Simulation summary

Compound; Space group; System; Theory; Remark; Result; experimental value
NiZr2Sb2; P6_3/mmc; -; DFT (r2SCAN); -; mean interband ε2 from 800 to 2500 nm 34; -
AuCu2Pd; Pmmn; -; DFT (r2SCAN); -; "field gradient Vzz (Pd) -1.26 ×10²¹ V/m²; field gradient's asymmetry (Pd) 0.34; quadrupole coupling size (Pd) 20.1 MHz; highest NQR line (Pd) 5.89 MHz"; -
Hg2CdMgSe4; Pmm2; -; hybrid DFT (HSE06); -; calculated smallest direct gap 1.057 eV; -
Mg2Sb; P4/nmm; -; DFT (r2SCAN); -; "field gradient Vzz (Sb) -0.71 ×10²¹ V/m²; field gradient's asymmetry (Sb) 0.00; quadrupole coupling size (Sb) 9.31 MHz; highest NQR line (Sb) 2.79 MHz"; -
Cr2CaSr4O6S2; P-4m2; -; hybrid DFT (HSE06); -; calculated band gap 3.30 eV; -
GaAu2Ag4; P-1; -; DFT (r2SCAN); -; "mean Bader charge (Ag) 0.08 e; mean Bader charge (Au) -0.35 e; mean Bader charge (Ga) 0.39 e"; -
Ag4Mg3La; R-3m; -; DFT (r2SCAN); -; "width of hyperbolic range 0.00 eV; mean interband ε2 from 800 to 2500 nm 45"; -
Li5HF4; R-3m; -; DFT (r2SCAN); -; "energy above hull 7 meV/atom; cohesive energy 4.00 eV/atom; density 2.32 g/cm³"; -
4H-SiC; -; +3% equibiaxial strain in (10-10); hybrid DFT (HSE06); -; calculated smallest direct gap 4.204 eV; unstrained SiC (3C, F-43m): smallest direct gap 6.0 eV (298 K)
GaZnBaF7; P2_1/c; -; DFT (r2SCAN); -; "electronic permittivity 2.37; ionic permittivity 6.70; refractive index 1.54; birefringence 0.019; reflectance below the gap 0.045; electronic polarisability 9.78 Å³ per formula unit"; -
MoCl5; P-1; -; r²SCAN+U+rVV10; -; "energy above hull 0.0 meV/atom; density 3.04 g/cm³"; MoCl5 (monoclinic, C2/m): density 2.928 g/cm³
Ag2ZnCl4; I-42m; -; GFN1-xTB (tight binding); without LO-TO splitting; highest zone-center phonon frequency 264 cm-1; -